Calculated properties

Crystal & Space group & Case & Method & Result \\
\hline
B2N4Sr3 & Pm-3m, no. 221 & mobile electrons & r2SCAN + SOC & Seebeck coefficient at 300 K (doping 1e+18 per cm³) -374 μV/K; Seebeck coefficient at 300 K (doping 1e+19 per cm³) -187 μV/K; Seebeck coefficient at 300 K (doping 1e+20 per cm³) -55 μV/K \\
Co2Ge3Ho3 & Cmcm, no. 63 & (001) face, terminated by HoGe over Ho & r2SCAN & work function 3.18 eV \\
Ce2MnO2Te2 & C2/m, no. 12 & - & HSE06 & computed band gap 2.00 eV \\
Al2CaMg2 & I4/mmm, no. 139 & - & r2SCAN & resistivity times mean free path along worst axis 26.5 ×10⁻¹⁶ Ω m² \\